Simulation summary

Compound  Symmetry  Functional  DD-r2SCANH minimum direct gap minus fundamental gap [eV]
RaCa$_2$O$_3$  P$\bar{3}$m1, No. 164  DD-r²SCANH with spin-orbit coupling  0.14
LiInI$_4$  P2$_1$/c, No. 14  DD-r²SCANH with spin-orbit coupling  0.00
ordered Cd$_{1.5}$Zn$_{3.5}$Cl$_8$  P2$_1$/m, No. 11  DD-r²SCANH with spin-orbit coupling  0.36
InSn2Br5  I4/mcm  DD-r²SCANH with spin-orbit coupling  0.14
CaCuSeF  P4/nmm, No. 129  DD-r²SCANH with spin-orbit coupling  0.00